Computed values

We ran HSE06 + spin-orbit coupling on the In0.1875Al0.0625Ga0.75As0.4375P0.5625/Ge interface grown on Ge(110) and found that its Ev(In0.1875Al0.0625Ga0.75As0.4375P0.5625) - Ev(Ge) is -0.844 eV, its theoretical band gap of In0.1875Al0.0625Ga0.75As0.4375P0.5625 is 1.716 eV and its theoretical band gap of Ge is 0.716 eV.
When the GaAs/ZnS0.125Se0.875 interface grown on GaAs(110) is calculated with HSE06 + spin-orbit coupling, the Ev(GaAs) - Ev(ZnS0.125Se0.875) is 1.000 eV, the theoretical band gap of GaAs is 1.304 eV and the theoretical band gap of ZnS0.125Se0.875 is 2.336 eV.
We ran a dielectric-dependent hybrid + spin-orbit coupling on the LaAlO3/SrTiO3 interface grown on LaAlO3(001) and found that its Ev(LaAlO3) - Ev(SrTiO3) is -0.112 eV, its theoretical band gap of LaAlO3 is 5.680 eV and its theoretical band gap of SrTiO3 is 3.705 eV. Experimentally, the interface of SrTiO3 with LaAlO3 has a valence band offset of 0.15 eV (LaAlO3's edge is the higher).
When the Si0.125Ge0.875/In0.125Ga0.875As0.875P0.125 interface grown on GaAs(110) is calculated with HSE06 + spin-orbit coupling, the Ev(Si0.125Ge0.875) - Ev(In0.125Ga0.875As0.875P0.125) is 0.492 eV, the theoretical band gap of Si0.125Ge0.875 is 0.764 eV and the theoretical band gap of In0.125Ga0.875As0.875P0.125 is 1.231 eV.
When LaInO3/BaZrO3 on LaInO3(001) is calculated with a dielectric-dependent hybrid + spin-orbit coupling, the Ev(LaInO3) - Ev(BaZrO3) is 0.489 eV, the theoretical band gap of LaInO3 is 4.780 eV and the theoretical band gap of BaZrO3 is 5.265 eV.
When the GaAs/Hg0.1875Zn0.8125S0.5Se0.5 interface grown on GaAs(110) is calculated with HSE06 + spin-orbit coupling, the Ev(GaAs) - Ev(Hg0.1875Zn0.8125S0.5Se0.5) is 0.985 eV, the theoretical band gap of GaAs is 1.304 eV and the theoretical band gap of Hg0.1875Zn0.8125S0.5Se0.5 is 1.989 eV.
We ran HSE06 + spin-orbit coupling on the Si0.09375Ge0.90625/Zn0.875Cd0.125S0.5Se0.3125Te0.1875 interface grown on GaAs(110) and found that its Ev(Si0.09375Ge0.90625) - Ev(Zn0.875Cd0.125S0.5Se0.3125Te0.1875) is 1.45 eV, its theoretical band gap of Si0.09375Ge0.90625 is 0.745 eV and its theoretical band gap of Zn0.875Cd0.125S0.5Se0.3125Te0.1875 is 2.18 eV.
We ran a dielectric-dependent hybrid + spin-orbit coupling on β-In0.25Ga1.75O3/β-Al0.25Ga1.75O3 on β-In0.25Ga1.75O3(010) (remark: this method failed a lab check: barrier for holes) and found that its Ev(β-In0.25Ga1.75O3) - Ev(β-Al0.25Ga1.75O3) is -0.104 eV.
When the In0.0625Al0.9375N/Al0.1875Ga0.8125N interface grown on GaN(0001) is calculated with HSE06 + spin-orbit coupling (remark: this method failed a lab check: barrier for holes), the Ev(In0.0625Al0.9375N) - Ev(Al0.1875Ga0.8125N) is -0.394 eV.
We ran HSE06 + spin-orbit coupling on In0.125Ga0.875N/Al0.125Ga0.875N on GaN(0001) (remark: this method failed a lab check: barrier for holes) and found that its Ev(In0.125Ga0.875N) - Ev(Al0.125Ga0.875N) is 0.242 eV.
When the In0.3125Al0.5Ga0.1875As0.0625P0.9375/GaAs interface grown on GaAs(001) is calculated with HSE06 + spin-orbit coupling, the Ev(In0.3125Al0.5Ga0.1875As0.0625P0.9375) - Ev(GaAs) is -0.698 eV, the theoretical band gap of In0.3125Al0.5Ga0.1875As0.0625P0.9375 is 2.090 eV and the theoretical band gap of GaAs is 1.304 eV.
When the Hg0.3125Zn0.1875Mg0.5S0.4375Se0.3125Te0.25/InP interface grown on InP(110) is calculated with HSE06 + spin-orbit coupling, the Ev(Hg0.3125Zn0.1875Mg0.5S0.4375Se0.3125Te0.25) - Ev(InP) is -0.332 eV, the theoretical band gap of Hg0.3125Zn0.1875Mg0.5S0.4375Se0.3125Te0.25 is 1.727 eV and the theoretical band gap of InP is 1.384 eV.
When the β-Al1.25In0.5Ga0.25O3/β-Al0.75In0.5Ga0.75O3 interface grown on β-Al1.25In0.5Ga0.25O3(−201) is calculated with a dielectric-dependent hybrid + spin-orbit coupling (remark: this method failed a lab check: barrier for holes), the Ev(β-Al1.25In0.5Ga0.25O3) - Ev(β-Al0.75In0.5Ga0.75O3) is -0.199 eV.
When the Sr0.5Ca0.5SnO3/Ba0.5Sr0.5GeO3 interface grown on SrTiO3(001) is calculated with a dielectric-dependent hybrid + spin-orbit coupling, the Ev(Sr0.5Ca0.5SnO3) - Ev(Ba0.5Sr0.5GeO3) is -0.877 eV, the theoretical band gap of Sr0.5Ca0.5SnO3 is 4.999 eV and the theoretical band gap of Ba0.5Sr0.5GeO3 is 1.416 eV.
We ran HSE06 + spin-orbit coupling on the Al0.5Ga0.5N/Al0.25Ga0.75N interface grown on Al0.5Ga0.5N(0001) (remark: this method failed a lab check: barrier for holes) and found that its Ev(Al0.5Ga0.5N) - Ev(Al0.25Ga0.75N) is -0.194 eV.
When the AlN/Al0.875Ga0.125N interface grown on GaN(0001) is calculated with HSE06 + spin-orbit coupling (remark: this method failed a lab check: barrier for holes), the Ev(AlN) - Ev(Al0.875Ga0.125N) is -0.008 eV.
When CaHfO3/KTa0.75Nb0.25O3 on SrTiO3(001) is calculated with a dielectric-dependent hybrid + spin-orbit coupling, the Ev(CaHfO3) - Ev(KTa0.75Nb0.25O3) is -0.047 eV, the theoretical band gap of CaHfO3 is 6.712 eV and the theoretical band gap of KTa0.75Nb0.25O3 is 3.551 eV.
When the β-In0.25Ga1.75O3/β-Al1.25In0.25Ga0.5O3 interface grown on β-Al0.5Ga1.5O3(010) is calculated with a dielectric-dependent hybrid + spin-orbit coupling (remark: this method failed a lab check: barrier for holes), the Ev(β-In0.25Ga1.75O3) - Ev(β-Al1.25In0.25Ga0.5O3) is 0.122 eV.
We ran a dielectric-dependent hybrid + spin-orbit coupling on the KTa0.75Nb0.25O3/Ba0.5Sr0.5GeO3 interface grown on SrTiO3(001) and found that its Ev(KTa0.75Nb0.25O3) - Ev(Ba0.5Sr0.5GeO3) is -0.550 eV, its theoretical band gap of KTa0.75Nb0.25O3 is 3.551 eV and its theoretical band gap of Ba0.5Sr0.5GeO3 is 1.416 eV.